formula & space group & functional & field gradient Vzz (Sc) [×10²¹ V/m²] & field gradient's asymmetry (Sc) & quadrupole coupling size (Sc) [MHz] & highest NQR line (Sc) [MHz] \\
\hline
Ir$_4$ScZn$_8$ & I4/mmm & DFT-r2SCAN & 2.74 & 0.00 & 14.6 & 3.12 \\